Simulation summary

Ti4GeSb7 in #6 by r2SCAN meta-GGA -> nearest-neighbour bond length d(Ti–Ge) 2.72 Å, nearest-neighbour bond length d(Ge–Sb) 2.77 Å, nearest-neighbour bond length d(Ti–Sb) 2.82 Å
Mg2RhPd in #225 by r2SCAN meta-GGA -> nearest-neighbour bond length d(Mg–Pd) 2.70 Å, nearest-neighbour bond length d(Mg–Rh) 2.70 Å
CaHfPd6 in #123 by r2SCAN meta-GGA -> nearest-neighbour bond length d(Hf–Pd) 2.78 Å, nearest-neighbour Pd–Pd distance 2.78 Å, nearest-neighbour bond length d(Ca–Pd) 2.85 Å
LaIrAl11 in #12 by r2SCAN meta-GGA -> nearest-neighbour Al–Al distance 2.59 Å, nearest-neighbour bond length d(Ir–Al) 2.59 Å, nearest-neighbour bond length d(La–Al) 3.30 Å
Lu2Pd2O7 in Fd-3m by r2SCAN meta-GGA -> nearest-neighbour bond length d(Pd–O) 2.00 Å, nearest-neighbour bond length d(Lu–O) 2.17 Å
Ag2SnSiTe4 in #42 by r2SCAN+rVV10 -> nearest-neighbour bond length d(Si–Te) 2.49 Å, nearest-neighbour bond length d(Ag–Te) 2.80 Å, nearest-neighbour bond length d(Sn–Te) 2.99 Å
Li2BaPu2O7 in I4/mmm by r2SCAN meta-GGA -> nearest-neighbour bond length d(Pu–O) 1.99 Å, nearest-neighbour bond length d(Li–O) 2.18 Å, nearest-neighbour bond length d(Ba–O) 2.93 Å
Ag2GeTe3 in Cmc21 by r2SCAN+rVV10 -> nearest-neighbour bond length d(Ge–Te) 2.56 Å, nearest-neighbour bond length d(Ag–Te) 2.75 Å
KNiScF6 in #74 by r2SCAN+U -> nearest-neighbour bond length d(Ni–F) 1.95 Å, nearest-neighbour bond length d(Sc–F) 2.00 Å, nearest-neighbour bond length d(K–F) 2.59 Å
CH4LiN3 in #14 by r2SCAN+rVV10 -> nearest-neighbour bond length d(N–H) 1.02 Å, nearest-neighbour bond length d(C–N) 1.33 Å, nearest-neighbour bond length d(Li–N) 2.04 Å
Pt2HfIn in #194 by r2SCAN meta-GGA -> nearest-neighbour bond length d(Pt–In) 2.69 Å, nearest-neighbour bond length d(Pt–Hf) 2.92 Å
Hf2Ni2Al in #65 by r2SCAN meta-GGA -> nearest-neighbour bond length d(Ni–Al) 2.45 Å, nearest-neighbour bond length d(Hf–Ni) 2.62 Å